LaTaO4 (I41/amd) by PET-OMat-S (machine-learned potential) => volume of the unit cell (24 atoms) 404.2 Å³, volume per atom 16.84 Å³
orthorhombic CsRbAsBr5 (Imm2) by DFT (r2SCAN) => volume of the unit cell 619.1 Å³, number of atoms in the cell 16
tetragonal Be3P2 (P-4m2) by r²SCAN+rVV10 => volume of the unit cell 65.10 Å³, number of formula units Z 1, volume per atom 13.02 Å³
In6P2As3Sb (Cm) by GFN1-xTB (tight binding) => volume of the unit cell (Z = 2) 681.0 Å³
tetragonal Hf4InSn (P4/mcc) by DFT (r2SCAN) => volume of the unit cell 266.2 Å³, number of atoms in the cell 12, volume per atom 22.18 Å³
orthorhombic Fr3KBr4 (Cmmm) by DFT (r2SCAN) => volume of the unit cell 768.8 Å³, number of atoms in the cell 16, volume per atom 48.05 Å³
K2ScSbTe3S (Pm) by DFT-PBEsol => volume of the unit cell 247.0 Å³, number of atoms in the cell 8
orthorhombic AuRuO2 (Cmc2_1) by DFT (r2SCAN) => volume of the unit cell (Z = 24) 1208 Å³
rhombohedral WMo (R-3m) by DFT (LDA) => volume of the unit cell (hexagonal axes) 93.38 Å³, number of formula units Z 3
sphalerite-type CdTe by PBEsol, at 300 K with vibrations, on the crystal relaxed again in that => volume of the unit cell (Z = 4) 274.8 Å³
orthorhombic Zr3SiO4 (Imm2) by DFT-PBEsol => volume of the unit cell (16 atoms) 198.8 Å³
monoclinic CaMg3SnN4 (Cm) by DFT-PBEsol => volume of the unit cell (18 atoms) 247.3 Å³
cubic Na3AgCl3Br (Pm-3m) by DFT-PBEsol => volume of the unit cell 177.8 Å³, number of formula units Z 1, volume per atom 22.22 Å³
tetragonal MgAlGaSnAs4 (I-4) by DFT-PBEsol => volume of the unit cell 400.0 Å³, number of formula units Z 2, volume per atom 25.00 Å³
rhombohedral Lu3InC6N12 (R3) by hybrid DFT (HSE06) => volume of the unit cell (hexagonal axes) 998.1 Å³, number of formula units Z 3
cubic CaVO3 by CHGNet 0.3.0 (machine-learned potential) => volume of the unit cell 56.98 Å³, number of formula units Z 1
rhombohedral TlLaSTe (R3m) by WC => volume of the unit cell (hexagonal axes, 12 atoms) 385.3 Å³, volume per atom 32.11 Å³
tetragonal W3P (I-42m) by PET-OMat-S (machine-learned potential) => volume of the unit cell 475.6 Å³, number of atoms in the cell 32, volume per atom 14.86 Å³
phenacite-type Ge3N4 by DFT-PBEsol => volume of the unit cell 175.8 Å³, number of atoms in the cell 14, volume per atom 12.55 Å³
trigonal Zr2In9 (P-3m1) by DFT (r2SCAN) => volume of the unit cell 264.9 Å³, number of atoms in the cell 11
hexagonal Zr3Mo2Ge3B (P6_3/mcm) by DFT (r2SCAN) => volume of the unit cell (Z = 2) 289.4 Å³, volume per atom 16.08 Å³
rhombohedral Co4Ge (R-3m) by DFT (r2SCAN) => volume of the unit cell (hexagonal axes, Z = 3) 169.8 Å³
chalcopyrite ZnGeAs2 (I-42d) by PBEsol+D3(BJ) => volume of the unit cell 354.2 Å³, number of atoms in the cell 16, volume per atom 22.14 Å³
cubic VZn7 (Fm-3m) by optPBE-vdW => volume of the unit cell (32 atoms) 475.8 Å³